Calculated properties

monoclinic C6H15CdN9O3 [Cc]; HSE06; theoretical band gap: 5.97 eV
rhombohedral palladium magnesium fluoride (PdMgF6) [R-3], in the unit cell of PdZnF6; HSE06; theoretical band gap: 4.07 eV